Computed values

When KNdTeSe (R3m) is calculated with r²SCAN+rVV10 (remark: 4f moments left out), the magnetic moment is 0.00 μB/formula unit.